Hf5Si3 in P63/mcm, (11-22) slab | the study of adsorption in HSE06+D4 (starting from r2SCAN's structures) | adsorption energy of CO by HSE06+D4 -4.748 eV
GaKTe2 in I-42d, (110) slab | the study of adsorption in HSE06+D4 (starting from r2SCAN's structures) | adsorption energy of CO by HSE06+D4 -0.24 eV